Calculated properties

Pb3Sn3S4Se2 in P3m1, #156, uniaxial strain ∥ [0001]: -1%
functional: N12
average volume per atom: 26.0 Å³ per atom